DFT results

RaSr3Cl8 (radium strontium chloride) (No. 139) by r²SCAN+rVV10 -> mean Bader atomic volume of radium 29.3 Å³, mean Bader atomic volume of strontium 19.0 Å³, mean Bader atomic volume of chlorine 32.4 Å³
Sr4O2I3Br (No. 8) by PBEsol -> polycrystalline shear wave velocity 1.425 km/s, ΘD (elastic) 154.1 K
intermetallic Y8NiSn2 (No. 12) by r2SCAN -> real part of the dielectric function at 633 nm -0.21, Im(ε) at 633 nm 15
GeBr3Cl (Pmn21) by r²SCAN+rVV10 -> computed minimum vertical gap between the valence and conduction bands 3.53 eV
C5H4CuN3O (Pnma) by r²SCAN+rVV10 -> principal component of the electric field gradient at the copper site 5.01 ×10²¹ V/m², EFG asymmetry parameter η at the Cu site 0.79, abs(CQ) for Cu 26.6 MHz, highest nuclear quadrupole resonance frequency of copper 14.6 MHz, principal component of the electric field gradient at the oxygen site 9.33 ×10²¹ V/m², EFG asymmetry parameter η at the O site 0.19
Ca3TeO6 (R-3), at 600 K by r2SCAN -> phonon thermal conductivity along the a axis 4.5 W m⁻¹ K⁻¹, κL along b 4.5 W m⁻¹ K⁻¹, lattice thermal conductivity along the c axis 4.2 W m⁻¹ K⁻¹
intermetallic Ta5Ru6Pt (No. 71) by r2SCAN (remark: metallic, and in good metals electrons carry most of the heat) -> bulk-to-shear modulus ratio 2.72, longitudinal sound velocity 5.20 km/s, S-wave velocity VS 2.58 km/s, Debye-averaged speed of sound 2.90 km/s, θD 346 K, minimum lattice thermal conductivity 0.93 W m⁻¹ K⁻¹
Tl2S (thallium(I) sulfide) (No. 157) by r²SCAN+rVV10 -> average QTAIM charge of Tl 0.48 e, average QTAIM charge of S -0.96 e